Calculated properties

[hybrid DFT (HSE06)] Ge(SeO3)2 [P21/c], oxygen monovacancy, at (0.28, 0.16, 0.98) on a 4e lattice site (remark: further charges may be stable): transition level above valence band (+2/+1) = 1.77 eV, transition level below conduction band (+2/+1) = 4.06 eV, transition level above valence band (+1/0) = 2.58 eV, transition level below conduction band (+1/0) = 3.25 eV, transition level above valence band (0/-2) = 4.67 eV, transition level below conduction band (0/-2) = 1.16 eV
[hybrid DFT (HSE06)] C28H28Cu2I2N6S2 [P-1]: calculated band gap = 2.5 eV
[DFT (r2SCAN)] In2MoO6 [P42/mnm]: electrons per atom (filled shells, O 2p) = 4.8, band centre from the valence band top (filled shells, O 2p) = -2.43 eV
[DFT (r2SCAN)] Mg2Zn15Al2 [R-3m]: permittivity at 633 nm (ε1) = -31, permittivity at 633 nm (ε2) = 42
[DFT (r2SCAN)] Y2Ru2Sn [C2/c]: electrons per atom (filled shells, Y 4d) = 1.9, band centre from the Fermi level (filled shells, Y 4d) = -2.07 eV, electrons per atom (filled shells, Ru 4d) = 7.5, band centre from the Fermi level (filled shells, Ru 4d) = -2.06 eV, electrons per atom (filled shells, Sn 5s) = 1.3, band centre from the Fermi level (filled shells, Sn 5s) = -8.03 eV
[DFT (r2SCAN)] MgZn(TeO3)2 [C2/c]: energy above hull = 81 meV/atom, cohesive energy = 4.02 eV/atom, density = 5.10 g/cm³, formation energy with spin-orbit coupling = -1.536 eV/atom
[DFT (r2SCAN)] Sc8Ag2Sn [C2/m]: field gradient Vzz (Ag) = 3.60 ×10²¹ V/m², field gradient's asymmetry (Ag) = 0.68, field gradient Vzz (Sn) = 6.28 ×10²¹ V/m², field gradient's asymmetry (Sn) = 0.91
[r²SCAN+rVV10] Y7MnCl12 [R-3]: energy above hull = 78 meV/atom, cohesive energy = 4.62 eV/atom, density = 3.33 g/cm³
[DFT (r2SCAN)] Pd3Cu3Ag [P63/m]: plasma frequency = 4.66 eV, rms Fermi velocity = 4.81 ×10⁵ m/s, resistivity times mean free path = 13.0 ×10⁻¹⁶ Ω m², lowest plasma frequency = 4.66 eV, highest plasma frequency = 4.67 eV, resistivity times mean free path along best axis = 11.4 ×10⁻¹⁶ Ω m²
[DFT (r2SCAN)] Th2C3 [I-43d]: interband ε2 (0.5 eV) = 57, interband ε2 (0.75 eV) = 30, interband ε2 (1 eV) = 33, interband ε2 (1.25 eV) = 28, interband ε2 (1.5 eV) = 14, interband ε2 (2 eV) = 14
[rVV10] AgO2F6 [P-1], under an applied pressure of 1 GPa: lowest optical phonon at the zone centre (negative if imaginary) = 86.23 cm⁻¹
[DFT (PBEsol)] W4Ag [I4/m]: bulk modulus = 269 GPa
[r²SCANh] Cu2AuTaTe4 [P-42m]: formation energy = -0.4 eV per atom
[HISS+SOC] TaPd2 [Cmcm], +1.6% biaxial strain in the (001) plane (remark: doubtful): lowest optical phonon at the zone centre (negative if imaginary) = 24.45 cm⁻¹
[SCAN+rVV10] VCrB2 [Amm2], +0.75% biaxial strain in the (001) plane: density of states within about 0.2 eV of the Fermi level = 0.520 states/eV per atom, mean Fermi velocity = 3.643 10⁵ m/s
[DFT (PBEsol)] MgAl2Se3S [Cm]: electron effective mass = 0.24 electron masses
[DFT (r2SCAN)] C54 TiSi2 [Fddd], dilute Zn solute (remark: it replaces Si): heat of solution at saturation = 1.10 eV, change of volume = 3.7 Å³ per solute atom
[r²SCAN shifted to the HSE06 gap] CaPb2(BO3)2 [C2/m]: refractive index at long wavelengths = 2.09, electronic permittivity = 4.38, refractive index at 589 nm = 2.17, birefringence at long wavelengths = 0.222, birefringence at 589 nm = 0.257, Abbe number = 20
[r²SCAN+rVV10] Rb2Cr2US6 [C2/m]: magnetisation = 0.34 T
[DFT (r2SCAN)] ScCoB2 [Cmcm]: magnetic moment = 0.0 μB per atom
[r²SCAN+rVV10] Rb3SeI [Pnma]: mean Bader charge (Rb) = 0.78 e, mean Bader charge (Se) = -1.51 e, mean Bader charge (I) = -0.83 e
[PET-OMAD-S (machine-learned potential)] SrRu2Se6 [P-31m]: volume = 22 Å³ per atom
[HSE06+D3] Sr2SI2 [R-3m]: calculated band gap = 4.0 eV
[r²SCAN+SOC] TiRhAs [Pnma] (remark: The undoped crystal's own electrons and holes change the coefficient by 10 μV/K or more up to 10²¹ per cm³ at 300 K, up to 10²¹ at 600 K and up to 10²¹ at 900 K, and the second set's often at heavier doping and lower temperature too. Those values hang on the overlap, and on giving electrons and holes the same relaxation time. r2SCAN can close a real gap. HSE06 gives these bands no gap): undoped Seebeck coefficient (c, 300 K) = 37 μV/K, undoped Seebeck coefficient (c, 600 K) = 19 μV/K, undoped Seebeck coefficient (c, 900 K) = 8 μV/K